{"formula": "Co₂ScZr", "sg": "#123", "xc": "DFT (r2SCAN)", "magnitude of the Zr quadrupole coupling constant [MHz]": 2.87, "highest nuclear quadrupole resonance frequency of zirconium [MHz]": 0.860, "zz component of the Co electric-field-gradient tensor in its principal axis system [×10²¹ V/m²]": -0.21, "Co quadrupolar asymmetry parameter η_Q": 0.00, "magnitude of the Co quadrupole coupling constant [MHz]": 2.12, "highest nuclear quadrupole resonance frequency of cobalt [MHz]": 0.454}
{"formula": "NaPuVCl6", "sg": "P-31c", "xc": "r2SCAN+U+rVV10", "energy above the convex hull [meV/atom]": 38, "ρ_calc [g/cm3]": 3.84, "SOC-corrected formation energy [eV per atom]": -2.036}
{"formula": "AgCdCuSe₂SiTe₂", "sg": "#39", "xc": "PET-OMat-S+D3(BJ) (machine-learned potential)", "atomic volume [Å^3/atom]": 26.3}
{"formula": "N₂NaTa", "sg": "#166", "xc": "r2SCAN + spin-orbit coupling", "equilibrium electron-hole pair density of the undoped crystal at 900 K [per cm³]": 1e+16}
{"formula": "CaGa₂LaPd₅", "sg": "#123", "xc": "DFT (r2SCAN)", "wavelength of the dip in reflectivity [nm]": 660, "reflectance at the dip [%]": 48}
{"formula": "AgBaIn", "sg": "#12", "xc": "DFT (r2SCAN)", "electron occupation of the 5p subshell per indium atom": 2.7, "indium 5p band centre (filled states only, Fermi level at zero) [eV]": -1.74}
{"formula": "Ag5ZnGa2", "sg": "Pbam", "xc": "DFT (r2SCAN)", "enthalpy of formation [eV per atom]": 0.02}
{"formula": "Cs2HfBrI5", "sg": "I4mm", "xc": "r2SCAN+SOC", "atomic volume [Å^3/atom]": 44.5}
{"formula": "ClI₂U", "sg": "#63", "xc": "r2SCAN+rVV10", "net magnetization [μB per atom]": 0.75}
{"formula": "La3In on diamond(001)", "xc": "r2SCAN with HSE06 band edges", "remark": "this method failed its lab check", "E_c − E_F at the interface [eV]": 4.42, "E_F − E_v at the interface [eV]": 0.87}
{"formula": "silicon", "case": "Mg_Si center", "xc": "r2SCAN with HSE06 band edges", "remark": "further charges may be stable", "emission bandwidth at 300 K for hole capture by a center of charge -1 [eV]": 0.19}
{"formula": "CsHoTe₃Zn", "sg": "#63", "case": "Mn_Zn center, Δμ at the growth limit of lowest defect ΔH_f", "xc": "r2SCAN+rVV10 with HSE06 band edges", "formation energy (charge -1, Fermi level at VBM) [eV]": 1.87}
{"formula": "B₈Ir₂Rh₄Ti₇", "sg": "#6", "xc": "DFT (r2SCAN)", "Fermi-level density of states [per eV per atom]": 0.38}
{"formula": "ScAlO3", "sg": "Pbca", "xc": "DFT (r2SCAN)", "bulk elastic modulus [GPa]": 160, "experiment": "ScAlO3 (orthorhombic perovskite, Pnma): bulk modulus 232 GPa (298 K)"}
{"formula": "gallium tantalate", "sg": "#216", "xc": "HSE06+BSE", "E_b^exc of the direct-exciton ground state [eV]": 1.945, "lowest optically allowed excitonic transition energy [eV]": 4.702, "refractive index at λ = 589 nm from the Bethe–Salpeter equation": 1.613}
{"formula": "B₃₆CMg₃Si₉", "sg": "#160", "xc": "HSE06 + spin-orbit coupling", "undoped Seebeck coefficient at 900 K in the density-of-states scattering model [μV/K]": -793}
{"formula": "InGaP (In fraction 0.5)/In₀.₁₈₇₅Ga₀.₈₁₂₅As₀.₃₁₂₅P₀.₆₈₇₅ on AlAs(110)", "xc": "HSE06 + spin-orbit coupling", "conduction band step from In₀.₅Ga₀.₅P to In₀.₁₈₇₅Ga₀.₈₁₂₅As₀.₃₁₂₅P₀.₆₈₇₅ [eV]": -0.054, "valence band step from In₀.₁₈₇₅Ga₀.₈₁₂₅As₀.₃₁₂₅P₀.₆₈₇₅ to In₀.₅Ga₀.₅P [eV]": -0.227, "computed bandgap of In₀.₅Ga₀.₅P [eV]": 1.923, "computed bandgap of In₀.₁₈₇₅Ga₀.₈₁₂₅As₀.₃₁₂₅P₀.₆₈₇₅ [eV]": 1.641}
{"formula": "palladium diselenide (001)", "sg": "#15", "case": "terminated by Se over Pd", "xc": "DFT (r2SCAN)", "surface energy [J/m²]": 0.80}
{"formula": "Tl3RhCl7", "sg": "Cm", "xc": "r2SCAN+rVV10", "atomic volume [Å^3/atom]": 26.7}
{"formula": "FeHfNi₄", "sg": "#160", "xc": "DFT (r2SCAN)", "ρ_calc [g/cm3]": 10.45, "average distance from each atom to its closest neighbor [Å]": 2.445, "a [Å]": 4.786, "length of lattice vector c [Å]": 11.27, "average bond length from Fe to its 6 closest atoms [Å]": 2.332, "average bond length from Ni to its 6 closest atoms [Å]": 2.462}
{"formula": "Ag₂IrMg₈", "sg": "#71", "xc": "DFT (r2SCAN)", "Ag quadrupolar asymmetry parameter η_Q": 0.98}
{"formula": "AlNaO₅SrTi", "sg": "#5", "xc": "DFT (r2SCAN)", "ρ_calc [g/cm3]": 4.00, "energy relative to competing phases [meV/atom]": 83, "crystal binding energy relative to isolated atoms [eV per atom]": 5.90}
{"formula": "In2Ga2BAs5", "sg": "I-4m2", "case": "+1.5% uniaxial strain along [110]", "xc": "DFT (PBEsol)", "ΔE vs. the undeformed cell [meV/atom]": 1.041, "uniaxial stress (tension positive) [GPa]": 1.001}
{"formula": "polonium dioxide", "sg": "#225", "case": "+2% (001) biaxial strain", "xc": "hybrid DFT (HSE06)", "ρ_calc [g/cm3]": 9.740, "average distance from each atom to its closest neighbor [Å]": 2.372, "shortest bond length from Po to its first coordination sphere [Å]": 2.372, "maximum first-shell bond length around polonium [Å]": 2.372, "strain perpendicular to the (001) plane [%]": -1.051, "experiment": "unstrained PoO2 (Fm-3m): density 8.96 g/cm³"}